| Formula | Symmetry | Case | Theory | Remark | Result |
|---|---|---|---|---|---|
| MgPtO3 | R3c | (11-20) facet, d_slab = 5.2 Å | PBEsol | - | E_surf 1.78 J/m² |
| Al3NbO6 | C2/m | - | r²SCAN | - | crystal density 4.49 g cm⁻³; ΔE vs. competing phases 133 meV/atom; energy of cohesion 6.42 eV/atom |
| Na2Ge3P3 | C2/m | point defect Si_P, 4i site at (0.37, 0, 0.44), under the growth conditions most favorable for the defect | r2SCAN with HSE06 band edges | further charges may be stable | defect formation energy with E_F halfway between the VBM and CBM 0.87 eV |
| Cu2BeSiTe4 | I-42m | electrons | r2SCAN+SOC | The undoped crystal's own electrons and holes change the coefficient by 10 μV/K or more up to 10¹⁸ per cm³ at 300 K, up to 10¹⁹ at 600 K and up to 10²⁰ at 900 K, and the second set's often at heavier doping and lower temperature too. Those values hang on the gap, and on giving electrons and holes the same relaxation time. r2SCAN usually makes a gap too narrow. HSE06 gives these bands a gap of 0.64 eV | Seebeck coefficient at 600 K and a carrier concentration of 1e+18 cm⁻³ -78 μV K⁻¹; Seebeck coefficient at 600 K and a carrier concentration of 1e+19 cm⁻³ -226 μV K⁻¹; Seebeck coefficient at 600 K and a carrier concentration of 1e+20 cm⁻³ -139 μV K⁻¹; Seebeck coefficient at 600 K and a carrier concentration of 1e+21 cm⁻³ -89 μV K⁻¹ |
| ZrZnAl2 | P4/mmm | - | r²SCAN | - | G-modulus 86.0 GPa; tensile modulus 205 GPa; Poisson coefficient 0.19; crystal density 5.23 g cm⁻³; hydrostatic bulk modulus 112 GPa; A^U 0.01 |
| Lu2Ta2O7 | Fd-3m | conduction electrons | HSE06+SOC | - | maximum power factor divided by relaxation time at room temperature 8.7 ×10¹⁰ W/(m K² s); maximum power factor divided by relaxation time at 600 K 17 ×10¹⁰ W/(m K² s); maximum power factor divided by relaxation time at 900 K 13 ×10¹⁰ W/(m K² s) |
| CdPtAl5 | P4/mmm | - | HSE06 | - | theoretical E_g 0.00 eV |
| RbH3Te | Pnnm | - | r²SCAN | - | VB1–VB2 splitting 0.00 eV |
| junction between β-Al1.5In0.25Ga0.25O3 and β-(Al0.625Ga0.375)2O3, strained to β-(Al0.625Ga0.375)2O3 (010) | - | - | a dielectric-dependent hybrid+SOC | - | conduction band offset (second layer relative to the first layer) 0.416 eV; theoretical band gap E_g of the first layer 6.444 eV; theoretical band gap E_g of the second layer 6.737 eV |
| Au5SbS4 | P-1 | - | r2SCAN+rVV10 | - | theoretical direct band gap 1.15 eV |
| RbSn4S8 | C2/m | - | r2SCAN+rVV10 | - | imaginary part of the interband dielectric function at 3 eV 1.1; imaginary part of the interband dielectric function at 5 eV 6.7 |
| PrAuIn | P-62m | - | r²SCAN | - | N_5d(E_F) of Pr in states/(eV·Pr atom) 0.72; N_5d(E_F) of Au in states/(eV·Au atom) 0.064; N_5s(E_F) of In in states/(eV·In atom) 0.022; N_5p(E_F) of In in states/(eV·In atom) 0.43 |
| AgAu4Zn8 | Pmm2 | - | r²SCAN | - | average volume per atom 15.8 A^3/atom |
| H2SI2 | P21/c | - | r2SCAN+rVV10 | - | average volume per atom 26.2 A^3/atom |
| NaCu3ZrSe2S2 | Cmm2 | - | vdW-DF-cx | - | conduction-band effective mass 0.31 m_e |
| SrZrO2S | P4mm | - | PET-OMAD-S (machine-learned potential) | without LO-TO splitting | maximum zone-center phonon frequency (no LO-TO splitting) 494 1/cm |
| NdSF | P4/nmm | point defect F_S, Δμ at the growth limit of lowest defect ΔH_f | r2SCAN with HSE06 band edges | further charges may be stable | E_f(q = +1, E_F = E_VBM) -1.73 eV; E_f(q = 0, E_F = E_VBM) 0.40 eV |
| zinc-blende ZnS | F-43m | vacancy of S next to a vacancy of Zn | HSE06 | - | transition level ε(-2/0) measured from the VBM 2.33 eV; transition level ε(-2/0) measured down from the CBM 1.05 eV |
| ScPO3 | R3m | - | HSE06+BSE | - | lowest direct exciton binding energy 1.052 eV; energy of the first bright exciton 4.048 eV; BSE refractive index at 589 nm 2.026 |
| BiInSe2 | R3m | - | r2SCAN+rVV10 shifted to the HSE06 gap | - | ordinary index n_o at 589 nm (E ⊥ c) 4.99; refractive index for 589 nm light polarised parallel to the c-axis 4.94 |
| Pb2HgSn3Se6 | C2/m | -3% uniaxial deformation along [010], cell otherwise fixed | r²SCAN | - | lowest zone-center optical phonon frequency (negative if imaginary) -37.83 1/cm |
| CaH2CdO2Cl2 | P3m1 | - | PBEsol | - | Voigt–Reuss–Hill shear modulus 16.41 GPa; Young's modulus (Voigt–Reuss–Hill average) 43.74 GPa; stiffness matrix element C11 89.18 GPa; stiffness matrix element C12 43.50 GPa; stiffness matrix element C13 30.12 GPa |
| ordered Zr2Ni4Al0.5Ga0.5Sb | C2/m | - | r2SCAN+rVV10 | - | average volume per atom 15.0 A^3/atom |
| F-43m ZnS(110) on P63/mmc CuScO2(11-20) | - | - | r2SCAN+rVV10 | - | work of separation W_sep 0.940 J/m²; minimum distance across the interface d_min 2.04 Å; interface dipole (ID) 1.56 eV |
| WNi2Si2 | I4/mmm | - | PBEsol | - | lowest zone-center optical phonon frequency (negative if imaginary) 124.7 1/cm |
| Ta2C (tantalum hemicarbide) | Pnma | (101) facet, top layer Ta, then Ta and Ta | r²SCAN | - | E_surf 3.38 J/m² |
| 3R-silver nickelate | R-3m | - | r2SCAN+U | - | energy above the convex hull 0.0 meV/atom; crystal density 7.18 g cm⁻³ |
| KAuZrTe3 | P21/m | - | r2SCAN+rVV10 | - | density of states at the Fermi level with spin-orbit coupling 0.013 per eV per atom |
| InOF (indium oxyfluoride) | P21/c | lattice parameters set to ScOF values | PBEsol | - | lowest zone-center optical phonon frequency (negative if imaginary) 88.23 1/cm |
| NaIBr3 | P-1 | - | HSE06 | - | theoretical direct band gap 2.57 eV; theoretical band-gap energy (incl. SOC) 2.38 eV; theoretical E_g^dir (with SOC) 2.48 eV |
| ordered InAs0.75Sb0.25 | R3m | (0001)-plane biaxial strain: -1.5% | r²SCAN | - | lowest zone-center optical phonon frequency (negative if imaginary) 30.83 1/cm |
| Sr3YFeO6 | R-3c | (10-11) facet, top layer a half layer of Fe, then O | r2SCAN+U | - | perpendicular relaxation of the outermost iron atoms away from the slab's central plane -0.23 Å |